Simulation summary

formula & symmetry & case & method & result \\
\hline
Ta2SiB & P63/mmc & - & r²SCAN & electrical resistivity at 300 K 16.8 uOhm cm \\
GaHg2CuTe3S & Cm, #8 & +2.4% (001) biaxial strain & GGA-PBEsol & lowest zone-centre optic mode frequency (negative when imaginary) 34.41 cm^-1 \\